{"formula": "monoclinic Ag1 Ta2 Te4", "sg": "Pm", "xc": "r2SCAN+rVV10", "conventional cell volume [Å³]": 179.6, "number of formula units Z": 1, "volume per atom [Å³]": 25.66}
{"formula": "orthorhombic Ba1 O3 Zn2", "sg": "Pna2₁", "xc": "r2SCAN", "unit-cell volume (Z = 4) [Å³]": 354.5, "volume per atom [Å³]": 14.77}
{"formula": "triclinic Ag2 Br2 Hg1 I2", "sg": "P1", "xc": "PBEsol", "volume of the unit cell [Å³]": 233.2, "number of formula units Z": 1}
{"formula": "MnNbO4", "sg": "P2/c", "xc": "r2SCAN", "remark": "not the ground state", "volume of the unit cell [Å³]": 130.7, "number of formula units Z": 2, "volume per atom [Å³]": 10.89}
{"formula": "tetragonal Cu1 Y2 Zr1", "sg": "P4/mmm", "xc": "r2SCAN", "unit cell volume [Å³]": 96.40, "number of atoms in the cell": 4}
{"formula": "tetragonal Pb1 Te2", "sg": "I4/mcm", "xc": "r2SCAN+rVV10", "cell volume [Å³]": 396.4, "number of formula units Z": 4, "volume per atom [Å³]": 33.03}
{"formula": "Zr2Si3C5", "sg": "Imm2", "xc": "PBEsol", "volume of the conventional unit cell (20 atoms) [Å³]": 227.7}
{"formula": "CuCoO2", "sg": "P63/mmc", "xc": "r2SCAN+U", "cell volume (8 atoms) [Å³]": 78.72, "volume per atom [Å³]": 9.840}
{"formula": "trigonal C3 In2 N6", "sg": "P321", "xc": "r2SCAN+rVV10", "cell volume V (44 atoms) [Å³]": 608.5}
{"formula": "rhombohedral Ag1 La1 Te2", "sg": "R3̄m", "xc": "PBE", "volume of the conventional unit cell (hexagonal axes) [Å³]": 380.4, "number of formula units Z": 3}
{"formula": "hexagonal Fe1 Ge1 Sc1", "sg": "P6̄2m", "xc": "r2SCAN", "conventional cell volume (9 atoms) [Å³]": 147.2}
{"formula": "wurtzite zinc monoselenide", "sg": "P6₃mc", "xc": "PET-OMAD-S (machine-learned potential)", "volume of the unit cell (Z = 2) [Å³]": 89.49}
{"formula": "tetragonal Au2 Hf1", "sg": "I4/mmm", "xc": "LDA", "volume of the unit cell (6 atoms) [Å³]": 104.7}
{"formula": "orthorhombic KCNS", "xc": "PET-OMAD-S (machine-learned potential)", "conventional cell volume (16 atoms) [Å³]": 328.3}
{"formula": "AlB2-type calcium disilicide", "sg": "P6/mmm", "xc": "TM", "unit-cell volume [Å³]": 58.89, "number of formula units Z": 1}
{"formula": "CaAl2HfO6", "sg": "Pbca", "xc": "r2SCAN", "volume of the conventional unit cell (80 atoms) [Å³]": 990.4}
{"formula": "orthorhombic Bi3 Sn1", "sg": "Pmmn", "xc": "r2SCAN+rVV10", "unit-cell volume (8 atoms) [Å³]": 267.4}
{"formula": "Fe2ScSbS5", "sg": "C2/m", "xc": "r2SCAN+rVV10", "volume of the conventional unit cell (Z = 4) [Å³]": 781.6}
{"formula": "β-selenium(IV) chloride", "xc": "PET-MAD (a learned potential that was trained on r2SCAN), at its own relaxed structure and not DFT's", "unit cell volume (Z = 16) [Å³]": 2290, "volume per atom [Å³]": 28.63}
{"formula": "cubic H6 Hf1 Na1 Re1", "sg": "F4̄3m", "xc": "r2SCAN", "cell volume V (Z = 4) [Å³]": 304.2}
{"formula": "triclinic C₁₅H₁₆F₃NO₄", "sg": "P1̄", "xc": "r2SCAN+rVV10", "conventional cell volume [Å³]": 714.5, "number of formula units Z": 2, "volume per atom [Å³]": 9.160}
{"formula": "1T-platinum disulphide", "sg": "P3̄m1", "xc": "rVV10", "unit-cell volume (Z = 1) [Å³]": 57.30, "volume per atom [Å³]": 19.10}
{"formula": "monoclinic Al2 Ba3 Bi4", "sg": "C2/m", "xc": "r2SCAN", "volume of the unit cell (Z = 2) [Å³]": 665.6}
{"formula": "cubic Cu3 Ru1", "sg": "Pm3̄m", "xc": "PET-OMat-S (machine-learned potential)", "unit cell volume [Å³]": 50.08, "number of atoms in the cell": 4, "volume per atom [Å³]": 12.52}